Simulation summary

Q: What does r2SCAN+rVV10 give for WAs₂Te₂ (space group No. 156)?
A: The cell volume V (5 atoms) is 129.8 Å³ and the volume per atom is 25.95 Å³.

Q: What does PET-OMat-S (machine-learned potential) give for Y₂InAlN₄ (space group No. 156)?
A: The unit cell volume is 127.2 Å³ and the number of atoms in the cell is 8.

Task: estimate the BEEF-vdW result for Sc2ZrN3 (space group Immm).
Answer: unit cell volume 140.8 Å³ and number of atoms in the cell 12

Task: estimate the SevenNet-l3i5 (machine-learned potential) result for SrC2N2S2 (space group C2/c).
Answer: conventional cell volume (Z = 4) 563.4 Å³

Task: estimate the rev-vdW-DF2 result for Ge2TeSe (space group Pmc21).
Answer: unit cell volume 208.2 Å³ and number of atoms in the cell 8

Q: What does PBEsol give for calcite-type ZnCO₃?
A: The unit-cell volume (hexagonal axes, 30 atoms) is 279.4 Å³ and the volume per atom is 9.313 Å³.

Task: estimate the HSE06 result for FeSi-type RuSi (space group No. 198).
Answer: unit-cell volume (Z = 4) 102.7 Å³

Q: What does r2SCAN give for Sr₂Au₂GaSi (space group No. 187)?
A: The unit cell volume is 149.3 Å³ and the number of atoms in the cell is 6.